Calculated properties

| Crystal | Space group | Functional | Result | experiment |
|---|---|---|---|---|
| PuUNa₂N₄ | P2/m | r2SCAN meta-GGA | ΔE_hull 0.0 meV atom⁻¹; cohesive energy 4.92 eV per atom; ρ_calc 8.15 g/cc | - |
| AlGaMgO₄ | Imma | r2SCAN meta-GGA | ΔE_hull 18 meV atom⁻¹; cohesive energy 5.61 eV per atom; ρ_calc 4.55 g/cc | - |
| InCa₃N₃ | Cmcm | r2SCAN meta-GGA | ΔE_hull 57 meV atom⁻¹; cohesive energy 4.04 eV per atom; ρ_calc 3.85 g/cc | - |
| YTlLiBr₅ | C2/c | r2SCAN+rVV10 | ΔE_hull 44 meV atom⁻¹; cohesive energy 3.68 eV per atom; ρ_calc 4.46 g/cc; formation energy E_f calculated with spin–orbit coupling (SOC) -1.690 eV per atom | - |
| C₁₅H₁₃Br₂ClN₂O₃ | P1̄ | r2SCAN+rVV10 | ΔE_hull 316 meV atom⁻¹; cohesive energy 4.85 eV per atom; ρ_calc 1.96 g/cc | - |
| Np₂Cl₈F | P1̄ | r2SCAN+rVV10 | ΔE_hull 61 meV atom⁻¹; cohesive energy 4.08 eV per atom; ρ_calc 4.12 g/cc; formation energy E_f calculated with spin–orbit coupling (SOC) -2.165 eV per atom | - |
| C₃₈H₃₀Cl₂O₂P₂Ru | P1̄ | r2SCAN+rVV10 | ΔE_hull 185 meV atom⁻¹; cohesive energy 5.21 eV per atom; ρ_calc 1.56 g/cc | - |
| Sr₂Ge₂Se₅ | P2₁/c | r2SCAN+rVV10 | ΔE_hull 0.0 meV atom⁻¹; cohesive energy 4.09 eV per atom; ρ_calc 4.98 g/cc | density 4.992 g/cm³ (monoclinic, calculated from lattice parameters) |
| AcAgCs₂I₆ | P3̄m1 | r2SCAN+rVV10 | ΔE_hull 53 meV atom⁻¹; cohesive energy 3.21 eV per atom; ρ_calc 4.99 g/cc; formation energy E_f calculated with spin–orbit coupling (SOC) -1.471 eV per atom | - |
| Pb2O3 | Cmcm | r2SCAN+rVV10 | ΔE_hull 16 meV atom⁻¹; cohesive energy 4.09 eV per atom; ρ_calc 10.21 g/cc; formation energy E_f calculated with spin–orbit coupling (SOC) -1.028 eV per atom | Pb2O3 (P21/c): density 10.05 g/cm³ (298 K), formation enthalpy -491.7 kJ/mol (298 K) |
| BiScS3 | R3c | r2SCAN meta-GGA | ΔE_hull 38 meV atom⁻¹; cohesive energy 4.31 eV per atom; ρ_calc 4.84 g/cc; formation energy E_f calculated with spin–orbit coupling (SOC) -1.204 eV per atom | - |
| Hf₂PuCa₃N₆ | C2/m | r2SCAN meta-GGA | ΔE_hull 13 meV atom⁻¹; cohesive energy 5.93 eV per atom; ρ_calc 8.15 g/cc; formation energy E_f calculated with spin–orbit coupling (SOC) -1.695 eV per atom | - |
| SnMnK₂Cl₆ | P1̄ | r2SCAN+U+rVV10 | ΔE_hull 40 meV atom⁻¹; ρ_calc 2.79 g/cc; formation energy E_f calculated with spin–orbit coupling (SOC) -1.719 eV per atom | - |
| NpMnY₂O₈ | C2/m | r2SCAN meta-GGA | ΔE_hull 165 meV atom⁻¹; cohesive energy 6.23 eV per atom; ρ_calc 5.97 g/cc; formation energy E_f calculated with spin–orbit coupling (SOC) -3.045 eV per atom | - |
| Ag₆Fr₄S₅ | P31m | r2SCAN+rVV10 | ΔE_hull 15 meV atom⁻¹; ρ_calc 5.58 g/cc; formation energy E_f calculated with spin–orbit coupling (SOC) -0.639 eV per atom | - |
| AgNpCl6 | C2/m | r2SCAN+rVV10 | ΔE_hull 17 meV atom⁻¹; cohesive energy 3.56 eV per atom; ρ_calc 4.35 g/cc; formation energy E_f calculated with spin–orbit coupling (SOC) -1.577 eV per atom | - |
| ordered Ba₀.₅Ca₀.₅P₂O₆ | P2₁/c | r2SCAN meta-GGA | ΔE_hull 0.0 meV atom⁻¹; cohesive energy 5.61 eV per atom; ρ_calc 3.20 g/cc | - |
| BiSiTe₃ | R3̄ | r2SCAN+rVV10 | ΔE_hull 0.0 meV atom⁻¹; cohesive energy 3.20 eV per atom; ρ_calc 6.12 g/cc; formation energy E_f calculated with spin–orbit coupling (SOC) -0.176 eV per atom | - |
| SrRb₄Br₆ | R3̄c | r2SCAN+rVV10 | ΔE_hull 10 meV atom⁻¹; cohesive energy 3.39 eV per atom; ρ_calc 3.63 g/cc | - |
| C3H7N2NaO5 | P212121 | r2SCAN+rVV10 | ΔE_hull 318 meV atom⁻¹; cohesive energy 4.25 eV per atom; ρ_calc 1.82 g/cc | - |
| C5H4AgN2O6Re | P21/c | r2SCAN+rVV10 | ΔE_hull 213 meV atom⁻¹; cohesive energy 5.15 eV per atom; ρ_calc 3.46 g/cc; formation energy E_f calculated with spin–orbit coupling (SOC) -0.638 eV per atom | - |
| TiFe₃Bi₃SrO₁₂ | R3 | r2SCAN+U | ΔE_hull 17 meV atom⁻¹; ρ_calc 7.49 g/cc; formation energy E_f calculated with spin–orbit coupling (SOC) -1.930 eV per atom | - |
| CuHPO3·2H2O | P21/c | r2SCAN+rVV10 | ΔE_hull 117 meV atom⁻¹; cohesive energy 4.05 eV per atom; ρ_calc 2.86 g/cc | - |
| SrRb₂GeCl₆ | P2₁/c | r2SCAN+rVV10 | ΔE_hull 56 meV atom⁻¹; cohesive energy 3.63 eV per atom; ρ_calc 2.99 g/cc | - |